DFT results

C10H8Br2Cl2N2Pt (space group P-1), P = 4 GPa | LDA | calculated energy gap: 1.46 eV
VO2 (vanadium dioxide) (space group P2_1/c) | r²SCAN+U | formation energy from the elements: -2.45 eV/atom; vs experimental value: formation enthalpy = -342 kcal/mol for V2O4, or -2.47 eV/atom (298 K)
NdBO3 (space group Pnma), (101) surface, ending in 2 O over Nd, from the bulk band edges | HSE (remark: 4f levels left out) | surface electron affinity (EA): 0.36 eV
TlPO3 (thallium metaphosphate) (space group P2_1/c) | HSE | calculated energy gap: 5.05 eV
Li3Cr2HfS6 (space group C2/m) | r²SCAN | modulus of the hafnium nuclear quadrupole coupling e²Qq/h: 475 MHz | highest NQR transition frequency for Hf: 102 MHz
Cu3Ag (space group Pmmm) | r²SCAN | Drude plasma energy ħΩ_p: 8.49 eV | r.m.s. Fermi speed: 11.5 ×10⁵ m/s | product of resistivity and mean free path: 8.06 ×10⁻¹⁶ Ω m² | min. plasma freq.: 8.24 eV | plasma frequency along the direction where it is highest: 8.69 eV | product of bulk resistivity and mean free path (ρ0λ) along the optimal axis: 7.76 ×10⁻¹⁶ Ω m²
DyCd (space group Pm-3m) | r²SCAN | interband contribution to ε2 at 0.5 eV: 6.9 | interband contribution to ε2 at 0.75 eV: 8.7 | interband contribution to ε2 at 1 eV: 18 | interband contribution to ε2 at 1.25 eV: 22 | interband contribution to ε2 at 1.5 eV: 20 | interband contribution to ε2 at 2 eV: 16
C7H8N2O2 (space group P-1) | r²SCAN+rVV10 | energy spacing of the two uppermost valence bands: 0.03 eV
MnRuO4 (space group I41md), (110) surface, ending in 2 O over MnRu | r²SCAN | Mn magnetic moment (topmost sites, within atomic spheres): 3.14 μ_B | Ru magnetic moment (topmost sites, within atomic spheres): 1.36 μ_B
AsTeF (space group P21) | r²SCAN+rVV10 | mass per unit volume: 5.33 g/cc | E_hull (compound itself excluded from the hull): 23 meV/atom | E_coh per atom: 3.15 eV/atom
Hg4C4PN7 (space group P1) | HSE | average electron effective mass: 0.75 mₑ
SrGdCuTeSe2 (space group Cmcm) | r²SCAN+rVV10 | electron effective mass me* along the a direction: 0.40 mₑ | effective mass of electrons along the crystallographic c axis: 1.1 mₑ | electron mass parallel to the b-axis: 1.6 mₑ
KTaO3/PbZr0.5Hf0.5O3 on SrHfO3(001) | a dielectric-dependent hybrid + spin-orbit coupling | valence-band offset (KTaO3 minus PbZr0.5Hf0.5O3): -0.705 eV | calculated band gap Eg of KTaO3: 3.568 eV | calculated band gap Eg of PbZr0.5Hf0.5O3: 3.555 eV
LaY2ScTe4 (space group P2/m) | r²SCAN+rVV10 | modulus of the scandium nuclear quadrupole coupling e²Qq/h: 1.18 MHz | highest NQR transition frequency for Sc: 0.252 MHz
K3Mg2AsO6 (space group C2/m) | r²SCAN shifted to the HSE06 gap | n∞: 1.75 | optical permittivity ε_opt: 3.07 | real part of the complex refractive index at 589 nm: 1.77 | birefringence Δn at long wavelengths: 0.009 | optical birefringence at 589 nm: 0.009 | Abbe number (νd): 49
MoP2 (space group C2/m) | r²SCAN+SOC | D(E) averaged from about 0.2 eV below to about 0.2 eV above EF: 0.220 states/eV per atom
NiAs-type ScTe (space group P63/mmc) | G0W0 from r²SCAN | inelastic lifetime τ of 2 eV electrons in the G0W0 approximation: 1.5 fs | G0W0 electron inelastic scattering length at 2 eV: 0.4 nm | G0W0 electron inelastic scattering length at 5 eV: 0.6 nm | G0W0 quasiparticle lifetime of holes 2 eV below the Fermi level: 15.9 fs | hot-hole inelastic mean free path λh at 2 eV from one-shot GW: 7.4 nm
ZrPtAl (space group P-62c) | r²SCAN | superconducting Tc (mu* = 0.10): 7.7 K | superconducting Tc (mu* = 0.16): 4.6 K
zircon-type thulium vanadate | r²SCAN | formation energy from the elements: -3.33 eV/atom
Ba4Se2IBr (space group P2/m) | r²SCAN+rVV10 | formation energy from the elements: -2.08 eV/atom
film of barium zirconate (110) on germanium monosulfide (001) | r²SCAN+rVV10 with HSE06 band edges | valence-band offset (BaZrO3 minus GeS): -2.80 eV | conduction-band offset (BaZrO3 minus GeS): 0.19 eV
AlCo3Ge2 (space group P6/mmm) | r²SCAN | D(E) averaged from about 0.2 eV below to about 0.2 eV above EF: 0.638 states/eV per atom | spin polarisation near the Fermi level: -53.61 % | largest single-site spin moment (m_max): 0.231 μ_B
DyNbO4 (space group I41/a), O vacancy | HSE (remark: further charges may be stable; 4f levels left out) | ε(2+/+) − Ev: 3.27 eV | Ec − ε(2+/+): 2.19 eV | ε(+/0) − Ev: 4.07 eV | Ec − ε(+/0): 1.39 eV
SrAlBi (space group Pnma) | r²SCAN+rVV10 | mean atomic volume: 31.7 A^3/atom
Pb3Hg2Te5 (space group R-3m) | PET-OMat-S (machine-learned potential) (remark: without LO-TO splitting) | highest Γ-point phonon frequency: 108 cm⁻¹
NbFe6P4 (space group P-6m2) | r²SCAN + spin-orbit coupling | niobium orbital moment m_orb for S ∥ a: -0.002 μ_B
CaBi2 (space group Cmcm) | MACE-MPA-0 (machine-learned potential) (remark: without LO-TO splitting) | highest Γ-point phonon frequency: 149 cm⁻¹
Sr5Al3F19 (space group I4/m) | r²SCAN (remark: has imaginary modes) | min. phonon freq. (imag. as negative): -70 cm⁻¹ | maximum phonon frequency: 747 cm⁻¹ | highest Γ-point LO phonon wavenumber: 739 cm⁻¹
CdInSbS (space group R3m), T = 600 K | r²SCAN+rVV10 | 100 × F_cubic/F_harmonic at classical thermal displacements: 29 | percentage share of four-phonon interactions in the scattering of heat-conducting phonons: 40 | percentage contribution of tunneling to thermal conductivity: 3
Li3OsO4 (space group P2/c) | r²SCAN | mean atomic volume: 9.0 A^3/atom
Ga7AlSiAs7 (space group P1), dopants on nearby sites | HSE | calculated largest spacing between adjacent energy levels near the Fermi level: 1.365 eV | calculated gap between the highest occupied and lowest unoccupied levels: 0.000 eV
cementite-type tricobalt carbide, T = 300 K | r²SCAN | phonon frequency below which 50% of the heat is carried: 85 cm⁻¹ | phonon frequency below which 90% of the heat is carried: 195 cm⁻¹